Computed values

* CaNiO3 in P63/mmc: r2SCAN+U ΔE_hull 82 meV atom⁻¹, density ρ 4.47 g/cm³
* LaCr4Am3O12 in Pm: r2SCAN+U ΔE_hull 3 meV atom⁻¹, density ρ 9.13 g/cm³, SOC-corrected formation energy -2.990 eV per atom
* ordered Cs2Te0.5Se0.5 in P4/mmm: r2SCAN+rVV10 ΔE_hull 25 meV atom⁻¹, cohesive energy of the solid 2.65 eV per atom, density ρ 3.85 g/cm³, SOC-corrected formation energy -1.262 eV per atom
* K6BrF5 in C2/m: r2SCAN ΔE_hull 63 meV atom⁻¹, cohesive energy of the solid 3.61 eV per atom, density ρ 2.62 g/cm³
* delta-Y2S3 in P21/m: r2SCAN ΔE_hull 9 meV atom⁻¹, cohesive energy of the solid 5.82 eV per atom, density ρ 3.80 g/cm³; vs experiment: cohesive energy = 5.91 eV per atom (heats of formation), density = 3.87 g/cm³ (δ)
* C14H13N3O7Zn in P-1: r2SCAN+rVV10 ΔE_hull 296 meV atom⁻¹, cohesive energy of the solid 4.93 eV per atom, density ρ 1.82 g/cm³
* V2O5 in P-1: r2SCAN ΔE_hull 100 meV atom⁻¹, cohesive energy of the solid 5.74 eV per atom, density ρ 3.17 g/cm³; vs experiment: V2O5 (Pmmn): cohesive energy = 5.68 eV per atom (atomization enthalpy at 298 K, from measured heats, thermochemical cycle), density = 3.352 g/cm³ (295.75 K, pyknometry)
* RbTmHgTe3 in Cmcm: r2SCAN+rVV10 (remark: 4f levels left out) ΔE_hull 0.0 meV atom⁻¹, density ρ 6.77 g/cm³, SOC-corrected formation energy -1.129 eV per atom
* Sr2PdPtO6 in R-3: r2SCAN ΔE_hull 55 meV atom⁻¹, cohesive energy of the solid 4.66 eV per atom, density ρ 7.65 g/cm³, SOC-corrected formation energy -1.635 eV per atom
* ordered Cd0.125Zn0.875Se in F-43m: r2SCAN ΔE_hull 12 meV atom⁻¹, cohesive energy of the solid 2.80 eV per atom, density ρ 5.32 g/cm³
* C26H22Br2N2O2 in P-1: r2SCAN+rVV10 ΔE_hull 205 meV atom⁻¹, cohesive energy of the solid 5.11 eV per atom, density ρ 1.72 g/cm³
* Ra3In2O6 in I4/mmm: r2SCAN ΔE_hull 0.0 meV atom⁻¹, cohesive energy of the solid 4.69 eV per atom, density ρ 8.24 g/cm³, SOC-corrected formation energy -2.303 eV per atom
* wurtzite-stannite Cu2ZnGeS4: r2SCAN ΔE_hull 6 meV atom⁻¹, cohesive energy of the solid 3.68 eV per atom, density ρ 4.41 g/cm³; vs experiment: density = 4.37 g/cm³ (orthorhombic, experimental density)
* C11H13NO4 in P-1: r2SCAN+rVV10 ΔE_hull 201 meV atom⁻¹, cohesive energy of the solid 4.85 eV per atom, density ρ 1.48 g/cm³
* TiP4O12 in C2/c: r2SCAN ΔE_hull 39 meV atom⁻¹, cohesive energy of the solid 5.49 eV per atom, density ρ 2.82 g/cm³
* C14H34N12O12S4 in P-1: r2SCAN+rVV10 ΔE_hull 86 meV atom⁻¹, cohesive energy of the solid 4.37 eV per atom, density ρ 1.69 g/cm³